DFT results

| formula | space group | method | result |
|---|---|---|---|
| Y3Ag2Ge4 | C2/m | r2SCAN | Ge 4p PDOS per atom integrated over occupied states 3.1; germanium 4p band centre (filled states only, Fermi level at zero) -3.16 eV |
| TiV3 | P4/nmm | MEAM (force field) | lowest zone-center optical phonon frequency (negative if imaginary) 93.31 cm⁻¹ |